Computed values

Crystal & Symmetry & System & Method & Remark & Result \\
\hline
Mg3YTe4 & #65 & +2% biaxial strain in the (001) plane & PET-MAD-S 1.6 (machine-learned potential) & - & strain-induced change in total energy 6.201 meV/atom; average of the two in-plane principal stresses (tension taken as positive) 1.733 GPa \\
BeCaO2 & #122 & +1.5% biaxial strain in the (001) plane & vdW-DF3-opt1 & - & strain-induced change in total energy 3.567 meV/atom; average of the two in-plane principal stresses (tension taken as positive) 3.953 GPa \\
Rb3TcO4 & #121 & +2% uniaxial strain along [100], other dimensions held & r2SCAN meta-GGA & - & strain-induced change in total energy 1.504 meV/atom; uniaxial stress (+ tensile, − compressive) 1.357 GPa \\
Ta4Mo3 & #12 & +0.5% biaxial strain in the (001) plane & EAM (force field) & - & strain-induced change in total energy 0.836 meV/atom; average of the two in-plane principal stresses (tension taken as positive) 1.580 GPa \\
Se2S & #5 & +1.2% biaxial strain in the (010) plane & MACE-MPA-0+D3(BJ) (machine-learned potential) & - & strain-induced change in total energy 0.843 meV/atom; average of the two in-plane principal stresses (tension taken as positive) 0.387 GPa \\
MnFePt2Ni4 & #25 & -1.6% biaxial strain in the (001) plane & CHGNet 0.3.0 (machine-learned potential) & - & strain-induced change in total energy 1.540 meV/atom; average of the two in-plane principal stresses (tension taken as positive) -1.340 GPa \\
β-CoGa & - & -1% uniaxial strain along [001] & DFT-LDA & - & strain-induced change in total energy 0.327 meV/atom; uniaxial stress (+ tensile, − compressive) -1.176 GPa \\
nevskite (BiSe) & - & +1.5% uniaxial strain along [1-100] & rVV10 & - & strain-induced change in total energy 0.876 meV/atom; uniaxial stress (+ tensile, − compressive) 0.709 GPa \\
PbGe8Si3 & P3m1 & +2.25% shear strain between [1-100] and [11-20] & LAK & - & strain-induced change in total energy 2.041 meV/atom; shear component of the stress tensor 1.169 GPa \\
Zn2Si2PSb2As & #5 & +3% biaxial strain in the (001) plane & CHGNet 0.3.0+D3(BJ) (machine-learned potential) & doubtful: it relaxed to a cell whose proportions differ from the given one's by over 8% & strain-induced change in total energy 3.323 meV/atom; average of the two in-plane principal stresses (tension taken as positive) 0.844 GPa \\
Zr8LiPdAg2 & #139 & +3% shear strain between [100] and [001] & PET-OMat-S (machine-learned potential) & - & strain-induced change in total energy 3.121 meV/atom; shear component of the stress tensor 1.588 GPa \\
Mg4ZnS3Se2 & #160 & +1% biaxial strain in the (0001) plane, other dimensions held & DFT (PBEsol) & - & strain-induced change in total energy 1.876 meV/atom; average of the two in-plane principal stresses (tension taken as positive) 1.269 GPa \\
Sc2Se3 & #71 & -0.5% uniaxial strain along [010] & PET-OMat-S (machine-learned potential) & - & strain-induced change in total energy 0.251 meV/atom; uniaxial stress (+ tensile, − compressive) -0.655 GPa \\
TaPt2Ni & I4/mmm & +3% uniaxial strain along [001], other dimensions held & MACE-MPA-0 (machine-learned potential) & - & strain-induced change in total energy 15.55 meV/atom; uniaxial stress (+ tensile, − compressive) 10.96 GPa \\
Nb15Co & #65 & +0.8% uniaxial strain along [010] & GFN1-xTB (tight binding) & - & strain-induced change in total energy 0.554 meV/atom; uniaxial stress (+ tensile, − compressive) 0.863 GPa \\
Ba2ZnH6 & #164 & +1.2% biaxial strain in the (0001) plane & r2SCAN meta-GGA & - & strain-induced change in total energy 1.338 meV/atom; average of the two in-plane principal stresses (tension taken as positive) 1.313 GPa \\
Ge2Si & #44 & -4.5% uniaxial strain along [001], other dimensions held & DFT (PBEsol) & - & strain-induced change in total energy 18.48 meV/atom; uniaxial stress (+ tensile, − compressive) -6.087 GPa \\
Al3Mo2Cu & P4/mmm & -2% biaxial strain in the (001) plane & DFT (PBEsol) & doubtful & strain-induced change in total energy 8.724 meV/atom \\
CdBi2S4 & R-3m & +1.5% uniaxial strain along [1-100], other dimensions held & MACE-MPA-0+D3(BJ) (machine-learned potential) & - & strain-induced change in total energy 1.427 meV/atom; uniaxial stress (+ tensile, − compressive) 1.239 GPa \\
RbKLi2Se2 & #99 & +3% biaxial strain in the (110) plane & DFT-LDA & - & strain-induced change in total energy 7.670 meV/atom; average of the two in-plane principal stresses (tension taken as positive) 1.620 GPa \\
Hg5SSeTe3 & #160 & -2% uniaxial strain along [0001] & r2SCAN meta-GGA & - & strain-induced change in total energy 2.130 meV/atom; uniaxial stress (+ tensile, − compressive) -1.040 GPa \\
wurtz-stannite Ag2CdSiS4 & - & +3.6% shear strain between [010] and [100] & r2SCAN meta-GGA & - & strain-induced change in total energy 1.241 meV/atom; shear component of the stress tensor 0.496 GPa \\
CoNi5 & P2/m & +0.5% biaxial strain in the (100) plane & MEAM (force field) & - & strain-induced change in total energy 0.609 meV/atom; average of the two in-plane principal stresses (tension taken as positive) 1.775 GPa \\
MgCdO2 & R-3m & +1.6% biaxial strain in the (0001) plane & DFT (PBEsol) & - & strain-induced change in total energy 4.438 meV/atom; average of the two in-plane principal stresses (tension taken as positive) 4.070 GPa \\